First-principles data

* TiPd5Cu2 (space group Pbam, #55): r2SCAN Fermi-level density of states 0.36 per eV per atom